Simulation summary

[r2SCAN+U] MgNiFe4O8 in C2/m: magnetic moment per formula unit = 2.00 μB
[r²SCAN] Na2KRbTe4 in P-6m2, No. 187: magnetic moment = 0.00 μB per formula unit
[r²SCAN] InPd2Te in P2_1/c, No. 14: net magnetic moment = 0.00 μB per formula unit
[r2SCANh] AlZnIrZr in F-43m, No. 216: net moment m per formula unit = 0.00 Bohr magnetons
[HSE06] EuAs2O4I in P4/mmm, No. 123 (remark: another spin order may be lower): total magnetic moment = 6.00 μB/formula unit
[r2SCAN+rVV10] RbAuS2 in P4/mbm: net moment = 0.00 μB/formula unit
[r²SCAN] MgTl2S2 in P-3m1, No. 164: magnetic moment = 0.00 μB/formula unit
[r2SCAN+rVV10] Ga3Sb2As in Cmc2_1, No. 36: magnetic moment = 0.00 μB/formula unit